Task: estimate the DFT (r2SCAN) result for Ba4CaMg3 (space group Pmmm).
Answer: R(450 nm) 46 %, R(550 nm) 48 %, R(633 nm) 51 % and R(650 nm) 55 %

Task: estimate the DFT-PBEsol result for TaVCuPtPd12 (space group Immm).
Answer: formation enthalpy -0.26 eV per atom